DFT results

* BaAl2Sn2 [P4/nmm, no. 129]: r²SCAN interband ε2 averaged over 800–2500 nm 20
* Sr2Al2Si3 [C2/m, no. 12]: r²SCAN interband ε2 averaged over 800–2500 nm 7.7
* Pd4Au3Ga2 [C2/m, no. 12]: r²SCAN interband ε2 averaged over 800–2500 nm 31
* NbPdSe5 [Cmcm, no. 63]: r²SCAN+rVV10 interband ε2 averaged over 800–2500 nm 23
* Ba2PdGe2 [C2/m, no. 12]: r²SCAN interband ε2 averaged over 800–2500 nm 20
* Pd12CuBi3 [P4/mmm, no. 123]: r²SCAN interband ε2 averaged over 800–2500 nm 56
* Pd5CdAs [P4/mmm, no. 123]: r²SCAN interband ε2 averaged over 800–2500 nm 34
* BaCuBi2 [Cmcm]: r²SCAN+rVV10 interband ε2 averaged over 800–2500 nm 14
* Hf4AlC2 [Cmcm, no. 63]: r²SCAN interband ε2 averaged over 800–2500 nm 22
* Pd9Ag2Sb [P4/mmm]: r²SCAN interband ε2 averaged over 800–2500 nm 62
* La6GaSn [P4/mmm, no. 123]: r²SCAN interband ε2 averaged over 800–2500 nm 44
* ScHfRhPt [F-43m, no. 216]: r²SCAN interband ε2 averaged over 800–2500 nm 12